DFT results

Rb3Ag3Sb2 (No. 166) | r²SCAN+rVV10 | unit cell volume (hexagonal axes): 787.2 Å³ | number of atoms in the cell: 24
Ge3Si6C (No. 8) | GFN1-xTB (tight binding) | unit cell volume (20 atoms): 409.5 Å³
cubic HfO2 (No. 225) | DFT (LDA) | unit cell volume: 124.8 Å³ | number of formula units Z: 4
CdZn5SSe5 (No. 156) | MACE-MPA-0 (machine-learned potential) | unit cell volume (Z = 1): 290.5 Å³
BaSrScNbO6 (No. 146) | DFT (PBEsol) | unit cell volume (hexagonal axes, 30 atoms): 401.4 Å³
Sc2OS2 (No. 36) | HSE06+D3(BJ) | unit cell volume: 313.5 Å³ | number of formula units Z: 4 | volume per atom: 15.67 Å³
ZrAu2Ga (No. 225) | HISS+SOC | unit cell volume (16 atoms): 285.7 Å³
InGa3As3Sb (No. 156) | PBE0 | unit cell volume: 205.5 Å³ | number of formula units Z: 1
β′-MgAg | DFT (PBEsol) | unit cell volume: 35.39 Å³ | number of atoms in the cell: 2
ScGaO3 (P63/mmc) | PET-OMat-S (machine-learned potential) | unit cell volume: 113.9 Å³ | number of formula units Z: 2
Ra9Pd6O2 (No. 148) | DFT (r2SCAN) | unit cell volume (hexagonal axes): 1704 Å³ | number of formula units Z: 3
MnRu3Co (I4mm) | DFT (PBEsol) (remark: not the ground state) | unit cell volume: 121.9 Å³ | number of formula units Z: 2
Cs2LaGaS4 (No. 5) | hybrid DFT (HSE06) | unit cell volume (Z = 2): 610.7 Å³
Lu4ZrAg5 (P4/mmm) | SevenNet-0 (machine-learned potential) | unit cell volume (Z = 1): 223.3 Å³
TlBiF6 (R-3) | r²SCAN+rVV10 | unit cell volume (hexagonal axes): 377.5 Å³ | number of formula units Z: 3
LiLu5Ti2O12 (No. 2) | r²SCANh | unit cell volume: 229.0 Å³ | number of formula units Z: 1
rock-salt TiC | GFN1-xTB (tight binding) | unit cell volume (8 atoms): 78.39 Å³
Mn3Nb8O16 (No. 8) | DFT (r2SCAN) | unit cell volume (Z = 2): 655.6 Å³
TiAl (No. 51) | DFT (r2SCAN) | unit cell volume (4 atoms): 64.68 Å³ | volume per atom: 16.17 Å³
In4GaP4As (No. 44) | PET-OMat-S (machine-learned potential) | unit cell volume: 517.2 Å³ | number of formula units Z: 2 | volume per atom: 25.86 Å³
Rb2K2ZnSb2 (No. 166) | r²SCAN+rVV10 | unit cell volume (hexagonal axes): 919.4 Å³ | number of atoms in the cell: 21
GeBi2Te4 (No. 119) | PET-OMAD-S (machine-learned potential) | unit cell volume: 452.2 Å³ | number of formula units Z: 2 | volume per atom: 32.30 Å³
BeCl2 (No. 164) | PET-OMAD-S+D3(BJ) (machine-learned potential) | unit cell volume (3 atoms): 49.73 Å³
Co2Al5 (No. 194) | DFT (r2SCAN) | unit cell volume (Z = 4): 376.0 Å³